Simulation summary

crystal & space group & system & theory & remark & result \\
\hline
Sc3Ru2Ga & P4/mmm & - & DFT (r2SCAN) & - & permittivity at 633 nm (ε1) 2.9; permittivity at 633 nm (ε2) 16 \\
I-42d CdSiAs$_2$ (101) covered by Fm-3m TiN (100) & - & - & r2SCAN+rVV10 & this method failed a lab check: work of separation & work of separation 0.45 J/m² \\
Sr$_2$MnNbO$_6$ & I4/mmm, no. 139 & - & hybrid DFT (HSE06) & - & sizes of the largest moments within atomic spheres (Mn) 3.28 μB \\
Sn2Cd2S3Te & P4mm & - & DFT (PBEsol) & - & density of states within about 0.2 eV of the Fermi level 0.110 states/eV per atom \\
amorphous Si20Te50S30 & - & - & r2SCAN+rVV10 & a learned potential made the glass & static dielectric constant 14.8 \\
HfZrSi$_2$ & P4/mmm, no. 123 & - & DFT (r2SCAN) & - & lattice constant a 3.798 Å; lattice constant c 5.370 Å; density 6.985 g/cm³; mean distance to the nearest neighbour 2.685 Å; shortest distance from Hf to its first shell of neighbours 2.685 Å; longest distance from Hf to its first shell of neighbours 2.686 Å \\
Ta2Ni3S8 & Pbam & Mo on Ta's site, in the growth that favours it most & r2SCAN with HSE06 band edges & further charges may be stable & formation energy with Fermi level at valence band top (charge +1) -0.23 eV; formation energy with Fermi level at valence band top (charge 0) 0.65 eV; formation energy with Fermi level at valence band top (charge -1) 1.89 eV \\
La$_6$P$_5$S & C2/m, no. 12 & (010) facet, 18.9 Å slab & HSE03 & - & density of states within about 0.2 eV of the Fermi level 0.229 states/eV per atom \\
Fm-3m TaC(100) on F-43m InSb(110) & - & - & r2SCAN+rVV10 & this method failed a lab check: work of separation & work of separation 0.74 J/m² \\
La$_2$Ni$_3$AuSi$_4$ & P-4m2, no. 115 & - & DFT (r2SCAN) & - & states at Fermi level with spin-orbit coupling 0.46 per eV per atom \\
MoSeS/HfS$_2$ bilayer & - & - & r2SCAN+rVV10 with HSE06 band edges & - & electron barrier from the lower sheet into the upper 0.505 eV \\
half-Heusler VCoGe & - & at a temperature of 600 K & DFT (r2SCAN) & - & cubic forces at classical thermal displacements percent of harmonic 18; four phonon percent of heat carrying phonons scattering 8; tunnelling percent of conductivity 1 \\